First-principles data

| Crystal | Symmetry | Theory | Remark | Pugh's ductility index (B/G) | Longitudinal elastic wave velocity (vl) [km s⁻¹] | Transverse sound velocity [km s⁻¹] | Average sound velocity [km s⁻¹] | θD [K] | κ_min [W/m-K] |
|---|---|---|---|---|---|---|---|---|---|
| Ag₃In₂As₃O₁₂ | C2/c, no. 15 | r2SCAN meta-GGA | - | 2.74 | 4.70 | 2.33 | 2.62 | 328 | 0.92 |
| Ir₃Co | C2/m, no. 12 | r2SCAN meta-GGA | metallic, and in good metals electrons carry most of the heat | 1.61 | 5.48 | 3.19 | 3.54 | 443 | 1.2 |
| CaZrFe4Si4 | P4/mmm | r2SCAN meta-GGA | metallic, and in good metals electrons carry most of the heat | 2.03 | 6.31 | 3.44 | 3.84 | 463 | 1.2 |
| Nb₂MnCa₂O₈ | C2/c, no. 15 | r²SCAN+U | - | 2.77 | 6.18 | 3.05 | 3.42 | 438 | 1.3 |
| rhombohedral FeBiO₃ | - | r²SCAN+U | - | 2.50 | 4.55 | 2.32 | 2.60 | 334 | 0.95 |
| CaLa2BiN | P4/mmm | r²SCAN+rVV10 | metallic, and in good metals electrons carry most of the heat | 1.79 | 4.20 | 2.38 | 2.64 | 267 | 0.57 |
| In₄Pd₂Rh | I4/mmm, no. 139 | r2SCAN meta-GGA | metallic, and in good metals electrons carry most of the heat | 3.22 | 4.22 | 1.98 | 2.23 | 248 | 0.64 |
| Bi₂FeLa₄ | I4/mmm, no. 139 | r²SCAN+rVV10 | metallic, and in good metals electrons carry most of the heat | 1.89 | 3.45 | 1.92 | 2.14 | 202 | 0.41 |